Calculated properties

CuAu-ordered In0.5Ga0.5Sb by r2SCAN => conventional cell volume 127.9 Å³, number of atoms in the cell 4, volume per atom 31.97 Å³
L10 TiGa by LDA => conventional cell volume 29.20 Å³, number of formula units Z 1